Simulation summary

With r²SCAN, we obtain for Sr2RhIrO8 (#2) a C44 of 50.2 GPa, a C55 of 34.4 GPa, a C66 of 45.9 GPa, a C14 of 4.6 GPa, a C15 of -0.6 GPa and a C16 of 17.4 GPa.
With GW (G0W0 from r2SCAN), we obtain for ordered MgMo0.75W0.25N2 (#44) (-1% biaxial strain parallel to (001)) a calculated energy band gap of 1.21 eV.